Q: What does DFT-HSE06 give for Ge2S5 (C2/m)?
A: The cell volume V is 347.1 Å³, the number of formula units Z is 2 and the volume per atom is 24.79 Å³.

Q: What does r2SCAN+D4 give for β-bismuth(I) iodide?
A: The cell volume V (16 atoms) is 661.6 Å³ and the volume per atom is 41.35 Å³.

Task: estimate the DFT-r2SCAN result for SrFeN (No. 63).
Answer: unit-cell volume 242.8 Å³ and number of atoms in the cell 12

Task: estimate the WC result for B2 lithium auride.
Answer: unit cell volume 28.86 Å³ and number of formula units Z 1

Q: What does DFT-r2SCAN give for TaRuIrAl (No. 47)?
A: The unit cell volume is 59.21 Å³, the number of formula units Z is 1 and the volume per atom is 14.80 Å³.

Task: estimate the DFT-PBEsol result for W3S8O (No. 65).
Answer: volume of the conventional unit cell (24 atoms) 625.1 Å³

Task: estimate the TPSS result for NbWCN (No. 51).
Answer: volume of the conventional unit cell (8 atoms) 85.14 Å³

Task: estimate the DFT (LDA) result for TaNiGe (No. 186).
Answer: unit cell volume (Z = 2) 83.41 Å³